DFT results

Compound, Space group, Case, Theory, Result
rhombohedral Li4CeNp3S8, R-3m, -, r2SCAN, formation energy per atom -1.94 eV/atom
tetragonal Sc4Ru2LiCu, P4/nmm, superlattice with 2/2 periodicity, r2SCAN, calculated density 5.559 g/cm^3; mean NN distance 2.794 Å; a-axis lattice constant 4.570 Å; unit-cell edge length c 12.95 Å; average distance from Cu to its 8 nearest neighbors 2.785 Å; average distance from Li to its 8 nearest neighbors 2.815 Å